Calculated properties

tetragonal Ba$_2$SrNP (P4/mmm) by HISS+SOC => calculated band-gap energy 0.75 eV
tetragonal PbVO$_4$ (I4$_1$/a) by r²SCAN+U => shear modulus μ 41 GPa, modulus of elasticity in tension 110 GPa
trigonal Ta$_2$TiCo$_9$ (P$\bar{3}$m1), -1.5% equibiaxial strain in (0001) by HSE06 => volume per atom 11.1 Å3/atom
cubic ScTe (scandium monotelluride) (Fm$\bar{3}$m) by r²SCAN+rVV10 => avg. Bader vol. (Sc) 12.6 Å^3, avg. Bader vol. (Te) 37.7 Å^3